Ag$_{7}$Br$_{48}$Cs$_{16}$Nd$_{8}$Ni (I4/mmm, #139)
functional: HSEsol
unit cell volume (160 atoms): 5728 Å³

AlCuMo$_{2}$ (I4/mmm, #139)
functional: BLYP
volume of the conventional unit cell (8 atoms): 122.6 Å³

AgRu$_{2}$W (Ama2, #40)
functional: MACE-MPA-0 (machine-learned potential)
cell volume (16 atoms): 239.7 Å³

AlAs$_{5}$Ga$_{2}$In$_{2}$ (Cm, #8)
functional: PBEsol
cell volume V: 495.1 Å³
number of formula units Z: 2